DFT results

Crystal; Space group; Theory; Magnetic moment [μB/atom]
K2AcRhO5; No. 71; r²SCAN; 0.0
Ti3ZnO; No. 63; r²SCAN; 0.0